First-principles data

At the r2SCAN with HSE06 band edges level, the Pr_Th defect in Rb2ThF6 (P-62m, hexagonal) (at the defect's most favorable μ limit) (remark: further charges may be stable) shows a defect formation enthalpy with the Fermi energy at midgap of -1.56 eV.
At the r2SCAN with HSE06 band edges level, the Pr_Mg defect in magnesium aluminium oxide spinel (at the defect's most favorable μ limit) (remark: further charges may be stable) shows a defect formation enthalpy with the Fermi energy at midgap of 1.62 eV.
At the r2SCAN with HSE06 band edges level, the N_O defect in Li4TaNb3O12 (R3, rhombohedral) (Wyckoff site 9b, x = 0.01, y = 0.38, z = 0.97, growth conditions minimizing the defect formation energy) shows a defect formation enthalpy with the Fermi energy at midgap of 2.30 eV.
According to r2SCAN with HSE06 band edges, the Pm_Na defect in KNaLaNbO5 (P4/nmm, tetragonal) (at the defect's most favorable μ limit) has a defect formation enthalpy with the Fermi energy at midgap of -1.76 eV.
At the r2SCAN with HSE06 band edges level, Si on Ga's site in LiGaW2O8 (P2/c) (in the growth that favours it most) (remark: further charges may be stable) shows a defect formation enthalpy with the Fermi energy at midgap of 0.39 eV.
At the r2SCAN with HSE06 band edges level, the V_Pd defect in Ca2PdO4 (Pbam, orthorhombic) (μi fixed by the host's decomposition phases) (remark: further charges may be stable) shows a defect formation enthalpy with the Fermi energy at midgap of 5.03 eV.
According to r2SCAN with HSE06 band edges, the Al_i defect in Y3Al5O12 garnet (at the defect's most favorable μ limit) (remark: further charges may be stable) has a defect formation enthalpy with the Fermi energy at midgap of 0.90 eV.
According to r2SCAN with HSE06 band edges, the O_i defect in mullite-type Bi2Al4O9 (at the defect's most favorable μ limit) (remark: further charges may be stable) has a defect formation enthalpy with the Fermi energy at midgap of 1.30 eV.
At the r2SCAN with HSE06 band edges level, the V_Ca defect in CaAl4S7 (Pmn21, orthorhombic) (at the defect's most favorable μ limit) (remark: further charges may be stable) shows a defect formation enthalpy with the Fermi energy at midgap of 0.07 eV.
At the r2SCAN+rVV10 with HSE06 band edges level, the V_Cr defect in C18H15CrNO3 (P-1, triclinic) (μi fixed by the host's decomposition phases) shows a defect formation enthalpy with the Fermi energy at midgap of 1.44 eV.
According to r2SCAN with HSE06 band edges, the F_O defect in MgZn2O3 (Imm2, orthorhombic) (Wyckoff site 2b, x = 0, y = 0.5, z = 0.74, growth conditions minimizing the defect formation energy) has a defect formation enthalpy with the Fermi energy at midgap of -0.30 eV.
According to r2SCAN with HSE06 band edges, the C_As defect in ordered AlSb0.125As0.875 (F-43m, cubic) (at (0.5, 0.25, 0.25), Wyckoff 24g, synthesis conditions most conducive to this defect) has a defect formation enthalpy with the Fermi energy at midgap of 1.24 eV.
At the r2SCAN with HSE06 band edges level, interstitial Bi in Mg3BiN (Pm-3m) (in the growth that favours it most) (remark: further charges may be stable) shows a defect formation enthalpy with the Fermi energy at midgap of 7.20 eV.
According to r2SCAN with HSE06 band edges, the Li_K defect in KLi4NbO5 (P-1, triclinic) (at the defect's most favorable μ limit) (remark: further charges may be stable) has a defect formation enthalpy with the Fermi energy at midgap of 0.43 eV.
According to r2SCAN with HSE06 band edges, the Y_Bi defect in Y3BiO7 (P-1, triclinic) (1b position, fractional coordinates 0, 0, 0.5, equilibrated with the material's decomposition products) (remark: further charges may be stable) has a defect formation enthalpy with the Fermi energy at midgap of 1.36 eV.
At the r2SCAN with HSE06 band edges level, interstitial Cu in NaBH4 (P42/nmc) (in the growth that favours it most) (remark: further charges may be stable) shows a defect formation enthalpy with the Fermi energy at midgap of 1.71 eV.
According to r2SCAN+rVV10 with HSE06 band edges, the V_Te defect in Au3NbTe4 (P-43m, cubic) (at the defect's most favorable μ limit) has a defect formation enthalpy with the Fermi energy at midgap of 2.15 eV.
At the r2SCAN+rVV10 with HSE06 band edges level, the O_As defect in chalcopyrite In0.5Ga0.5As (at the defect's most favorable μ limit) (remark: further charges may be stable) shows a defect formation enthalpy with the Fermi energy at midgap of 1.97 eV.
According to r2SCAN+rVV10 with HSE06 band edges, the Fe_In defect in AgInTeSe (Cc, monoclinic) (at the defect's most favorable μ limit) has a defect formation enthalpy with the Fermi energy at midgap of 0.49 eV.
At the r2SCAN with HSE06 band edges level, Sb on Sn's site in ZnSnAsP (I212121) (in the growth that favours it most) shows a defect formation enthalpy with the Fermi energy at midgap of 0.93 eV.
At the r2SCAN+rVV10 with HSE06 band edges level, interstitial H in Rb2Hg3S4 (Ibam) (in the growth that favours it most) (remark: further charges may be stable) shows a defect formation enthalpy with the Fermi energy at midgap of 0.91 eV.
At the r2SCAN with HSE06 band edges level, the Er_Zr defect in MgZrN2 (R-3m, rhombohedral) (at the defect's most favorable μ limit) shows a defect formation enthalpy with the Fermi energy at midgap of 1.05 eV.
According to r2SCAN with HSE06 band edges, Cu on Mg's site in MgS (F-43m) (in the growth that favours it most) has a defect formation enthalpy with the Fermi energy at midgap of 0.78 eV.
According to r2SCAN with HSE06 band edges, Sr on Ag's site in AgNb3O8 (Ibam) (in equilibrium with the phases into which the crystal would decompose) (remark: further charges may be stable) has a defect formation enthalpy with the Fermi energy at midgap of 0.28 eV.